Simulation summary

formula; space group; functional; electronic DOS at the Fermi energy [per eV per atom]
VNi4Al3; P4/mmm; r2SCAN meta-GGA; 0.53
Pd4AgGa; Cmmm; r2SCAN meta-GGA; 0.33
Pr2Fe17N3; R-3m; r2SCAN meta-GGA; 0.34
silver subfluoride (Ag2F); P-3m1; r2SCAN meta-GGA; 0.11
Mg2In2Bi3; P-1; r2SCAN+rVV10; 0.27
Ba2AlSnTe5; Cmc2_1; r2SCAN+rVV10; 0.35
Ca3La2Mg4; P-3m1; r2SCAN meta-GGA; 0.91
CeMnSi2; Cmcm; r2SCAN meta-GGA; 0.70
Mn4CoIrSi2; P-4m2; r2SCAN meta-GGA; 0.56
Cs2Tl2Te2Se; C2/m; r2SCAN+rVV10; 0.078
Mg3Pd4Au; Pmmm; r2SCAN meta-GGA; 0.21
AgAuZn4; C2/m; r2SCAN meta-GGA; 0.21
ZrZn2; P6_3/mmc; r2SCAN meta-GGA; 0.26
YIn2; I4_1/amd; r2SCAN meta-GGA; 0.58
Zr6NbAu5; Cmmm; r2SCAN meta-GGA; 0.93
ScTa4C5; R-3m; r2SCAN meta-GGA; 0.26
La2U2Se9; Pmma; r2SCAN+rVV10; 0.20
Ra4CmIr3O12; C2/m; r2SCAN meta-GGA; 0.30
Yb2O2Se; P-3m1; r2SCAN meta-GGA; 0.94
TiNbSi2As2; P4mm; r2SCAN meta-GGA; 0.31
TiFe2Pd8; C2/m; r2SCAN meta-GGA; 0.54
MgCoRhGa; F-43m; r2SCAN meta-GGA; 0.26
MoCrAs3; C2/m; r2SCAN meta-GGA; 0.45
FeAsS; Pmn2_1; r2SCAN meta-GGA; 0.086
Ta13Mo3; Amm2; r2SCAN meta-GGA; 1.09
SrPtAu; Imma; r2SCAN meta-GGA; 0.24
Pd8SiBi2; C2/m; r2SCAN meta-GGA; 0.37
Sr2Ca3Ga2; C2/m; r2SCAN meta-GGA; 0.83
SrAuAl; P6_3/mmc; r2SCAN meta-GGA; 0.64
Zr3Ni2RhAl3; P-62m; r2SCAN meta-GGA; 0.57
Ba2Sr6PdAu; Fm-3m; r2SCAN meta-GGA; 0.66
La2FeAl3; P6_3/mmc; r2SCAN meta-GGA; 0.65